tetragonal Sr4CaO5 (001) (space group I4/m) was studied in the study of adsorption in HSE06+D4 (starting from r2SCAN's structures), where its adsorption energy of F by HSE06+D4 equals 0.763 eV.
Within r2SCAN with HSE06 band edges, a Li_Mg center in cubic Mg3ZnS4 (space group P-43m) is found to have a zero phonon line (electron capture at charge 0) of 2.97 eV, a relaxation energy (electron capture at charge 0) of 0.80 eV, a mean phonon energy (electron capture at charge 0) of 30 meV, a lower bound on the Huang Rhys factor (electron capture at charge 0) of 26.8, a classical barrier to nonradiative capture (electron capture at charge 0) of 1.45 eV and an emission peak if radiative (electron capture at charge 0) of 2.16 eV.
tetragonal CaPt3P (space group P4/nmm) was studied in r2SCAN, where its superconducting gap equals 1.3 meV, its gap spread equals 73 %, its London penetration depth equals 78 nm, its coherence length equals 36 nm, its Sommerfeld coefficient with phonon enhancement equals 11 mJ/(K² mol of formula units) and its states of both spins at Fermi level equals 0.43 per eV per atom.
Within r2SCAN, monoclinic CaHfGeO5 (space group C2/c) is found to have an energy above hull of 0.0 meV/atom, a cohesive energy of 6.33 eV/atom, a density of 5.81 g/cm³ and a formation energy with spin-orbit coupling of -3.009 eV/atom.